Computed values

At the r2SCAN level, Co2TiAl4 (Cm) shows a cell volume V of 186.0 Å³, a number of atoms in the cell of 14 and a volume per atom of 13.29 Å³.
According to PBEsol, IrCuMgGa (I-4m2) has a cell volume V (Z = 2) of 111.3 Å³ and a volume per atom of 13.91 Å³.
At the r2SCAN level, LiFe4GaO8 (R3m) shows a cell volume V (hexagonal axes, 42 atoms) of 428.0 Å³.
According to r²SCAN+U, Na4MnO4 (P-421c) has a cell volume V of 235.4 Å³, a number of formula units Z of 2 and a volume per atom of 13.08 Å³.
At the r2SCAN level, NiPtO2 (R-3m) shows a cell volume V (hexagonal axes) of 127.7 Å³ and a number of atoms in the cell of 12.
At the vdW-DF-cx level, Bi2ScS4Br (C2/m) shows a cell volume V (16 atoms) of 370.9 Å³.
At the r²SCAN+D3 level, L12-ordered Mn3Ir shows a cell volume V of 54.80 Å³, a number of atoms in the cell of 4 and a volume per atom of 13.70 Å³.
At the r²SCAN+U level, CoThCl6 (C2/c) shows a cell volume V of 4149 Å³ and a number of formula units Z of 20.
According to r2SCAN, Ba6SrMg (I4/mmm) has a cell volume V (16 atoms) of 941.4 Å³.
At the LDA level, ordered In0.25Al0.75Sb (P-4m2) shows a cell volume V (8 atoms) of 236.2 Å³ and a volume per atom of 29.53 Å³.
At the PBE level, PtPdNi2Ge4 (Pm) shows a cell volume V of 122.7 Å³ and a number of atoms in the cell of 8.
At the r2SCAN level, CsBa2Nb3O10 (P4/mmm) shows a cell volume V (Z = 1) of 249.6 Å³.